Crystal	Symmetry	Theory	Result
Ca3N2H4	R-3m	r2SCAN+rVV10	volume of the unit cell (hexagonal axes, Z = 3) 315.9 Å³; volume per atom 11.70 Å³
Chevrel-type LuMo6S8	-	DFT-LDA	volume of the unit cell (hexagonal axes, 45 atoms) 761.9 Å³
MgAu2GeO4	I-4	r2SCAN meta-GGA	volume of the unit cell (Z = 2) 223.1 Å³; volume per atom 13.95 Å³
cubic calcium dibromide	Fm-3m	HSE06 hybrid DFT	volume of the unit cell (Z = 4) 364.9 Å³; volume per atom 30.41 Å³
tetragonal KAgIn2Se4	I-4	DFT (PBE)	volume of the unit cell (Z = 2) 514.8 Å³
rhombohedral Mg2PdCu3	R-3m	DFT (PBEsol)	volume of the unit cell (hexagonal axes) 261.9 Å³; number of atoms in the cell 18
trigonal TiCr2CN2	P3m1	r2SCAN+rVV10	volume of the unit cell (Z = 1) 51.47 Å³
tetragonal WNb3	P4/mmm	PW91	volume of the unit cell (4 atoms) 70.77 Å³; volume per atom 17.69 Å³
hexagonal LiCdSb	P63mc	DFT (PBEsol)	volume of the unit cell (6 atoms) 141.5 Å³; volume per atom 23.58 Å³
cubic ScNiPdSn	F-43m	r2SCAN meta-GGA	volume of the unit cell 261.1 Å³; number of formula units Z 4
orthorhombic silver antimony disulfide	Pnma	r2SCAN meta-GGA	volume of the unit cell 382.4 Å³; number of atoms in the cell 16; volume per atom 23.90 Å³
tetragonal HfTiMnRh	P4mm	MACE-MPA-0 (machine-learned potential)	volume of the unit cell (4 atoms) 60.67 Å³